- NaYGe2Br8 in P-1: r2SCAN+rVV10 VB1–VB2 splitting 0.04 eV